FeLaCaSbO$_6$ [P1, #1], (100) surface plane, O termination above O, O and CaLaFeSb, from the bulk band edges by r²SCAN+U => surface ionization energy 4.5 eV
ScGd$_3$O$_6$ [Cmc2$_1$, #36] by r²SCAN => distance to the next valence band of its spin 0.00 eV
Zr$_8$Sc$_4$CsN$_{15}$ [C2/m, #12] by r²SCAN => density 4.87 g/cm³, energy above competing phases 19 meV/atom, cohesive energy 6.61 eV/atom
TeCl$_4$ (tellurium(IV) chloride) [C2/c, #15] by r²SCAN+rVV10 => energy above hull 0.0 meV/atom, cohesive energy 2.35 eV/atom, density 3.07 g/cm³, formation energy with spin-orbit coupling -0.793 eV/atom; vs experiment: cohesive energy = 2.11 eV per atom (heats of formation), density = 3 g/cm³ (298 K), formation enthalpy = -77.4 kcal/mol, or -0.671 eV/atom (298 K)
NbV2C2 [R-3m], (01-15) surface by r²SCAN => surface energy 2.0 J/m²
PtSiSb [P2$_1$/c, #14], at 600 K by r²SCAN => cubic forces at classical thermal displacements percent of harmonic 20, four phonon percent of heat carrying phonons scattering 7, tunnelling percent of conductivity 1
Cs$_3$B$_6$H$_{12}$Se$_4$Br [P6$_3$mc, #186], nitrogen at the selenium position (NSe), site 6c at 0.23 0.77 0.6 by r²SCAN with HSE06 band edges => transition level above valence band (0/-1) 2.33 eV, transition level below conduction band (0/-1) 3.29 eV
magnetite (triiron tetraoxide), +1% uniaxial strain along [110] by MS-PBEl => density of states within about 0.4 eV of the Fermi level 0.316 states/eV per atom, spin polarisation near the Fermi level -86.79 %, largest spin moment on one atom 3.769 μB; vs experiment: unstrained Fe3O4 (Fd-3m): ordered moment = 3.7 μB (powder, for Fe, 298 K, B (octahedral) site, room temperature uncertain)